First-principles data

1. B1 MgO(100)/SiO₂(001) (I4̄2d) interface: r²SCAN+rVV10 with HSE06 band edges valence offset (film less substrate) 1.55 eV, conduction offset (film less substrate) 0.419 eV